Calculated properties

[OFR2] Mn2NbGa in #225: net moment = 0.50 μB per atom
[r2SCAN+rVV10] TaCoSi in #216, constrained to the WCoSi lattice: net moment = 0.00 μB per atom
[r2SCAN] Sr2TcO4 in I4/mmm: net moment = 0.00 μB per atom
[r2SCAN] Tl2RuW3O12 in C2/m: net moment = 0.00 μB per atom
[r2SCAN] Mn7PdN2 in P4/mmm (remark: the magnetic order is undecided): net moment = 1.01 μB per atom
[r2SCAN+rVV10] Mg4Te3S in Pmm2: net moment = 0.00 μB per atom
[r2SCAN] Rb2PaNp3O12 in P1: net moment = 0.11 μB per atom
[r2SCAN] LaCoIr2Ga4 in R-3m: net moment = 0.00 μB per atom
[HSEsol] Co5Pt6 in #71 (remark: doubtful: it relaxed to a cell whose proportions differ from the given one's by over 8%): net moment = 1.22 μB per atom
[r2SCAN] RuBe2H6 in #12: net moment = 0.00 μB per atom
[r2SCAN] SrIn2P2 in #194: net moment = 0.00 μB per atom
[r2SCAN+U] AcMoO3 in #62: net moment = 0.00 μB per atom
[PBEsol] TbTeF in #129: net moment = 1.98 μB per atom
[r2SCAN+rVV10] Cs2LiAmI6 in #225: net moment = 0.60 μB per atom
[r2SCAN] Ca2ScOsO6 in P21/c: net moment = 0.00 μB per atom
[r2SCAN] SrIrFeB2 in #119: net moment = 0.22 μB per atom
[r2SCAN+rVV10] SrGdCuTe2Se in #63: net moment = 0.00 μB per atom
[r2SCAN] SrCoPdO6 in #149, constrained to the SrRhPdO6 lattice: net moment = 0.33 μB per atom
[r2SCAN] Li4US4 in #12: net moment = 0.00 μB per atom
[LDA] TaVO4 in Pmc21: net moment = 0.33 μB per atom
[r2SCAN] half-Heusler LaPtBi: net moment = 0.00 μB per atom
[r2SCAN+U] DyNiPtO4 in #15 (remark: 4f moments left out; the magnetic order is undecided): net moment = 0.00 μB per atom
[r2SCAN+rVV10] Cr2SeS3 in #156: net moment = 0.00 μB per atom
[r2SCAN] Y2Co4InGe3 in #115: net moment = 0.00 μB per atom
[r2SCAN+rVV10] PbZrO4 in #65: net moment = 0.00 μB per atom
[r2SCAN] MnSeF in #156, sheet, N = 4 layers: net moment = 1.33 μB per atom
[r2SCAN] Sr3V2MoGe3 in #51 (remark: the magnetic order is undecided): net moment = 0.06 μB per atom
[LDA] ReHfSe4 in #65: net moment = 0.09 μB per atom
[r2SCAN+U] Sr2V3O9 in #9: net moment = 0.00 μB per atom
[HSE06] L12 Fe3Ge, uniaxial strain ε = -3% along [111]: net moment = 2.13 μB per atom [expt.: unstrained Fe3Ge (cubic L1_2 (ε1), Pm-3m): saturation moment per atom 1.65 μB (0 K)]
[r2SCAN+rVV10] C16H30NiO6 in #2: net moment = 0.04 μB per atom
[PBEsol] SrV3Sb4 in Fmmm: net moment = 0.00 μB per atom